Computed values

crystal	space group	case	method	remark	result
(10-10)-oriented Y₂RhSi₃ surface	P6₃/mmc	top layer 2 Y, then Y	DFT (r2SCAN)	-	work function 2.8 eV
BaIrAl	Pnma	-	DFT (r2SCAN)	-	reflectance (450 nm) 48 %; reflectance (550 nm) 52 %; reflectance (633 nm) 52 %; reflectance (650 nm) 51 %
Ba4IrCuZn2	P-6m2	-	r²SCAN+rVV10	-	mean Bader charge (Ba) 0.79 e; mean Bader charge (Ir) -1.58 e; mean Bader charge (Cu) -0.84 e; mean Bader charge (Zn) -0.37 e
L12-ordered CoPt₃	-	Ge_Pt center, 1 in 24	DFT (r2SCAN)	-	density of states within about 0.4 eV of the Fermi level 0.727 states/eV per atom; spin polarisation near the Fermi level -20.58 %; net spin moment of the cell 22.85 μB; largest spin moment on one atom 2.288 μB
EuCd₂P₂	P-3m1	-	DFT (r2SCAN)	-	formation energy -0.8 eV/atom
Li₂TiGeO₅	P4/nmm	-	revPBE+D3	-	electronic permittivity 3.72
Zr4C2TeSe	P-6m2	(11-20) surface, 6.9 Å film	DFT (LDA)	doubtful: it includes the strain energy of another functional's geometry	surface energy 2.1 J/m2
YHf	P-6m2	-	DFT (r2SCAN)	-	permittivity at 633 nm (ε1) 3.6; permittivity at 633 nm (ε2) 26
zinc-blende GeSi	F-43m	temperature: 300	DFT (r2SCAN)	-	lattice thermal conductivity in its best direction at 300 K by the Boltzmann equation in r2SCAN 136.20 W/(m K); mean lattice thermal conductivity with one isotope of each element at 300 K by the Boltzmann equation in r2SCAN 205.83 W/(m K); share of the heat-carrying phonons' scattering that is by four-phonon collisions at 300 K by the Boltzmann equation in r2SCAN 11.8 %; free path beyond which half of the heat is carried at 300 K by the Boltzmann equation in r2SCAN 885.5 nm; lattice thermal conductivity along a at 300 K by the Boltzmann equation in r2SCAN 136.20 W/(m K); lattice thermal conductivity along b at 300 K by the Boltzmann equation in r2SCAN 136.20 W/(m K)
BaBiO2(NO3)	Cm	-	DFT (r2SCAN)	-	gap slope with pressure -94.1 meV/GPa; theoretical gap slope with log volume 3.52 eV; theoretical least direct gap slope with log volume 3.35 eV; hydrostatic bulk modulus 37.4 GPa
Ti₆AuZn₅	Cmmm	-	DFT (r2SCAN)	-	plasma frequency 3.87 eV; rms Fermi velocity 4.22 ×10⁵ m/s; resistivity times mean free path 14.6 ×10⁻¹⁶ Ω m²; lowest plasma frequency 2.67 eV; highest plasma frequency 4.82 eV; resistivity times mean free path along best axis 9.32 ×10⁻¹⁶ Ω m²
YTa₃N₆	P2₁/m	mobile holes (h⁺)	r²SCAN + spin-orbit coupling	The undoped crystal's own electrons and holes change the coefficient by 10 μV/K or more up to 10¹⁹ per cm³ at 900 K, and the second set's often at heavier doping and lower temperature too. Those values hang on the gap, and on giving electrons and holes the same relaxation time. r2SCAN usually makes a gap too narrow. HSE06 gives these bands a gap of 1.29 eV	Seebeck coefficient at 900 K (doping 1e+18 per cm³) 139 μV/K; Seebeck coefficient at 900 K (doping 1e+19 per cm³) 482 μV/K; Seebeck coefficient at 900 K (doping 1e+20 per cm³) 310 μV/K; Seebeck coefficient at 900 K (doping 1e+21 per cm³) 137 μV/K
wurtzite-derived Zn₂PN₃	-	mobile holes (h⁺)	r²SCAN + spin-orbit coupling	-	Seebeck coefficient at 300 K (doping 1e+18 per cm³) 560 μV/K; Seebeck coefficient at 300 K (doping 1e+19 per cm³) 364 μV/K; Seebeck coefficient at 300 K (doping 1e+20 per cm³) 186 μV/K; Seebeck coefficient at 300 K (doping 1e+21 per cm³) 95 μV/K
Ba₃W₂N₆	I4/mmm	-	SevenNet-l3i5 (machine-learned potential)	-	lowest optical phonon at the zone centre (negative if imaginary) -250.2 cm⁻¹
LiAuF₄	C2/c	V_F center, site 8f at 0.13 0.34 0.18	r²SCAN with HSE06 band edges	-	zero phonon line (electron capture at charge +1) 2.49 eV; classical barrier to nonradiative capture (electron capture at charge +1) 0.21 eV
C11b MoGe₂	-	-	r²SCAN+rVV10	-	work of adhesion to GaN(10−10) by r2SCAN+rVV10 1.96 J/m²; energy of the interface with GaN(10−10) by r2SCAN+rVV10 1.97 J/m²; wetting ratio with GaN(10−10) by r2SCAN+rVV10 0.53